At the r2SCANh level, AgCu$_2$KNa$_2$P$_2$ (C2/m, #12) shows a theoretical smallest direct band-gap energy E$_g$,dir of 1.26 eV, a ρ of 3.83 g/cc and a formation energy with respect to competing phases of -2 meV/atom.

According to HSE, Fr$_2$Se$_2$ (Immm, #71) has a theoretical smallest direct band-gap energy E$_g$,dir of 2.28 eV, a theoretical fundamental gap including spin–orbit effects of 1.97 eV and a theoretical smallest direct gap including spin–orbit coupling (SOC) of 2.23 eV.

At the r2SCAN+rVV10 level, CH$_3$Cl$_3$Te (P2$_1$/c, #14) shows a theoretical smallest direct band-gap energy E$_g$,dir of 3.38 eV and a theoretical fundamental gap including spin–orbit effects of 3.22 eV.

According to HSE, F$_4$H$_2$Pb (Fddd, #70) has a theoretical smallest direct band-gap energy E$_g$,dir of 6.86 eV, a theoretical fundamental gap including spin–orbit effects of 6.10 eV and a theoretical smallest direct gap including spin–orbit coupling (SOC) of 6.20 eV.

According to HSE, F$_4$Pd (P2$_1$2$_1$2$_1$, #19) has a theoretical smallest direct band-gap energy E$_g$,dir of 2.77 eV and a theoretical fundamental gap including spin–orbit effects of 2.76 eV.

At the r2SCAN+rVV10 level, Cs2PaBr2Cl4 (C2/m) shows a theoretical smallest direct band-gap energy E$_g$,dir of 1.23 eV and a theoretical fundamental gap including spin–orbit effects of 1.02 eV.

According to HSE, BiIn2IrO8 (Cmmm) has a theoretical smallest direct band-gap energy E$_g$,dir of 1.92 eV.

According to HSEsol, O$_3$PaTl (Pm-3m, #221) has a theoretical smallest direct band-gap energy E$_g$,dir of 4.03 eV, a theoretical fundamental gap including spin–orbit effects of 3.78 eV, a ρ of 9.86 g/cc and a formation energy with respect to competing phases of -20 meV/atom.